r2SCAN+U+rVV10 gives Y2Cu2O5 in Pna21 (remark: the magnetic order is undecided) a magnetic moment of 0.00 μB per formula unit. r2SCAN+rVV10 predicts that RbTlAu2I4 in P2/m has a magnetic moment of 0.00 μB per formula unit. r2SCAN+rVV10 gives Pb2CdBr6 in P-3 a magnetic moment of 0.00 μB per formula unit. r2SCAN+rVV10 gives HoMgFe2Co2 in Imm2 (remark: 4f moments left out) a magnetic moment of 7.30 μB per formula unit. r2SCAN+rVV10 predicts that Na3YPa2Se6 in C2/m has a magnetic moment of 0.00 μB per formula unit. r2SCAN+U+rVV10 predicts that NiMn(OH)2Cl2 in P3m1 has a magnetic moment of 2.0 μB per formula unit. r²SCAN gives MgRhGe in P4/nmm a magnetic moment of 0.00 μB per formula unit. r2SCAN+U+rVV10 predicts that RbMnBr3 (rubidium manganese bromide) in P63cm has a magnetic moment of 0.00 μB per formula unit. r²SCAN gives Sc3Ge in P42/n (remark: the magnetic order is undecided) a magnetic moment of 1.47 μB per formula unit. r²SCAN gives GaTiF7 in Imma a magnetic moment of 0.00 μB per formula unit. TM predicts that LiSrCuCl6 in P312 (remark: another spin order may be lower) has a magnetic moment of 2.00 μB per formula unit. mBEEF predicts that Mn2SiMoC4 in P3m1 (remark: another spin order may be lower) has a magnetic moment of 6.35 μB per formula unit. r²SCAN gives SrGeS2 in P21 a magnetic moment of 0.00 μB per formula unit. r2SCAN+D3 predicts that C15 ZrV2 in Fd-3m (remark: in its own antiferromagnetic order) has a magnetic moment of 0.00 μB per formula unit. PBE predicts that ScFe2Si2 in I4/mmm has a magnetic moment of 0.00 μB per formula unit. r2SCAN+rVV10 gives RuI2 (ruthenium(II) iodide) in P-3m1 a magnetic moment of 0.00 μB per formula unit. LDA predicts that PdPtNi6 in P4/mmm has a magnetic moment of 4.59 μB per formula unit. r2SCAN+rVV10 predicts that SrMn2As2 in P-3m1 has a magnetic moment of 0.00 μB per formula unit. r²SCAN gives AlB in P-3m1 a magnetic moment of 0.00 μB per formula unit. revTPSS predicts that YFeCo4 in F-43m has a magnetic moment of 8.60 μB per formula unit. r²SCAN predicts that RbLaTi2O6 in Pmm2 has a magnetic moment of 0.00 μB per formula unit. r2SCAN+U predicts that Ni2Mo3O8 in P63mc has a magnetic moment of 4.00 μB per formula unit. r2SCAN+U+rVV10 predicts that TlMnSbI6 in P312 has a magnetic moment of 0.00 μB per formula unit. r²SCAN predicts that ZrNbSe2 in P-6m2 has a magnetic moment of 0.00 μB per formula unit.